{"compound": "TiGeO4", "space_group": "C2/m", "system": "C2/m order with 75% unlike pairs", "method": "MACE-MPA-0 (machine-learned potential)", "energy relative to the C2/m order with 25% unlike pairs [meV/atom]": 3.273}